{"compound": "cubic Sc₂RuCo", "space_group": "Fm3̄m", "method": "HSE03+SOC", "computed VBM–CBM gap [eV]": 0.00}
{"compound": "orthorhombic Sr₃LaFe₂O₈", "space_group": "Amm2", "method": "DFT-HSE06", "computed VBM–CBM gap [eV]": 0.97}
{"compound": "tetragonal LaAgOSe", "space_group": "P4/nmm", "method": "QSGW", "computed VBM–CBM gap [eV]": 2.74}
{"compound": "monoclinic LiPr₂(CN₂)₂F₃", "space_group": "C2/c", "method": "DFT-HSE06", "remark": "4f levels left out", "computed VBM–CBM gap [eV]": 4.96}